Mn4Se3S2 in C2/m, monoclinic by r²SCAN -> C44 30.0 GPa, C55 28.1 GPa, C66 33.0 GPa, C15 5.0 GPa, C25 3.8 GPa, C35 12.3 GPa
SnPtSb in P2/m, monoclinic by r²SCAN -> C46 0.0 GPa